Calculated properties

[r²SCAN] NiMn₂Hf₃ in P4/mmm: reflection dip wavelength λ_dip = 570 nm, dip reflectance = 47 %
[r²SCAN+rVV10] GaPdSrBa in R3m: reflection dip wavelength λ_dip = 410 nm, dip reflectance = 29 %
[r²SCAN] Ti₄CuN₃ in P6₃/mmc: reflection dip wavelength λ_dip = 700 nm, dip reflectance = 56 %
[r²SCAN] Rh₅Ru in Cmmm: reflection dip wavelength λ_dip = 400 nm, dip reflectance = 75 %
[r²SCAN] Bi₂AuNi in P3̄m1: reflection dip wavelength λ_dip = 610 nm, dip reflectance = 63 %
[r²SCAN] Cu₂Sc₅Te in I4/mcm: reflection dip wavelength λ_dip = 430 nm, dip reflectance = 32 %
[r²SCAN] Ru₃Hf₃GeSi₂ in P6̄2m: reflection dip wavelength λ_dip = 700 nm, dip reflectance = 47 %
[r²SCAN] SrLaGe3 in Cmcm: reflection dip wavelength λ_dip = 540 nm, dip reflectance = 39 %
[r²SCAN+rVV10] Ti₃SbS₈ in R3̄m: reflection dip wavelength λ_dip = 420 nm, dip reflectance = 23 %
[r²SCAN] Al₂ZnPd₃ in P4/mmm: reflection dip wavelength λ_dip = 420 nm, dip reflectance = 23 %
[r²SCAN] Sc3PdAu2 in P4/mmm: reflection dip wavelength λ_dip = 490 nm, dip reflectance = 22 %
[r²SCAN] Ir₂Ge₅ in C2/c: reflection dip wavelength λ_dip = 570 nm, dip reflectance = 44 %
[r²SCAN] AlIr₂B₂ in I4/mmm: reflection dip wavelength λ_dip = 580 nm, dip reflectance = 30 %
[r²SCAN] In₃AuPd₂Y₃ in P6̄2m: reflection dip wavelength λ_dip = 410 nm, dip reflectance = 44 %
[r²SCAN] ZnPdIrZr in F4̄3m: reflection dip wavelength λ_dip = 480 nm, dip reflectance = 38 %
[r²SCAN+U] Ta₃CrSr₄O₁₂ in Im3̄m: reflection dip wavelength λ_dip = 670 nm, dip reflectance = 1 %
[r²SCAN] Zn₈Au₂Cu in C2/m: reflection dip wavelength λ_dip = 520 nm, dip reflectance = 63 %
[r²SCAN] Pt₂IrLa₈C in P2/m: reflection dip wavelength λ_dip = 410 nm, dip reflectance = 35 %
[r²SCAN] Al₂CuFe in P4/mmm: reflection dip wavelength λ_dip = 490 nm, dip reflectance = 45 %
[r²SCAN] Ga₃Pt₂Mg₃ in Cmcm: reflection dip wavelength λ_dip = 420 nm, dip reflectance = 47 %
[r²SCAN] PdMgSr in P6̄2m: reflection dip wavelength λ_dip = 400 nm, dip reflectance = 42 %
[r²SCAN] AlInY₂C in P4/mmm: reflection dip wavelength λ_dip = 520 nm, dip reflectance = 53 %
[r²SCAN] Al₂Zn₁₅Sr₂ in R3̄m: reflection dip wavelength λ_dip = 740 nm, dip reflectance = 67 %
[r²SCAN] La₂ON in P3̄m1: reflection dip wavelength λ_dip = 480 nm, dip reflectance = 18 %